Simulation summary

| Crystal | Symmetry | System | Method | Remark | N(E) within ~0.4 eV of E_F [states/eV per atom] |
|---|---|---|---|---|---|
| Ag₂GaAl₆ | C2/m, monoclinic | neutral interstitial Ne, 27-atom cell | r2SCAN | - | 0.315 |
| V₂Te₃ | - | sheet | r2SCAN | - | 0.550 |
| Sc₆Sb₂P | P-62m, hexagonal | neutral Sb-site vacancy, 27-atom cell | HSEsol | doubtful: the average over energy may be far from the value at the Fermi level itself, and can even change the other way | 0.722 |
| L12 TiPt₃ | Pm-3m, cubic | - | PBEsol | - | 0.736 |